Simulation summary

Formula & Space group & Functional & Elastic stiffness C11 [GPa] & Elastic stiffness C12 [GPa] & Elastic stiffness C13 [GPa] & Elastic stiffness C22 [GPa] & Elastic stiffness C23 [GPa] & Elastic stiffness C33 [GPa] \\
\hline
C$_{4}$H$_{8}$B$_{8}$N$_{2}$ & #15 & r²SCAN+rVV10 & 23.6 & 5.6 & 6.6 & 15.8 & 5.7 & 14.7 \\
C$_{9}$H$_{15}$NO$_{7}$S & #1 & r²SCAN+rVV10 & 29.5 & 5.0 & 2.8 & 27.9 & 16.6 & 30.5 \\